crystal  space group  method  Fermi-level density of states [per eV per atom]
Ca46Sc3Al17  P1  r2SCAN meta-GGA  0.311